| crystal | space group | system | method | result |
|---|---|---|---|---|
| Ag$_2$TaV$_2$Se$_6$ | No. 12 | - | r2SCAN | Ag 4d PDOS per atom integrated over occupied states 9.8; VBM-referenced center of mass of the occupied Ag 4d partial DOS -3.97 eV; Ta 5d PDOS per atom integrated over occupied states 3.6; V 3d PDOS per atom integrated over occupied states 3.7; VBM-referenced center of mass of the occupied V 3d partial DOS -1.52 eV; Se 4p PDOS per atom integrated over occupied states 4.7 |
| Pd₂TeSeS₂ | P1 | biaxially strained by +1% in the (001) plane | r2SCAN | computed direct band gap 0.614 eV |
| Y$_3$(SeO$_3$)$_4$F | No. 173 | - | HSE06 | computed E$_{gap}$ 6.21 eV |
| Gd$_2$GeAt$_2$ | No. 166 | - | HSE06 | computed E$_{gap}$ 0.53 eV |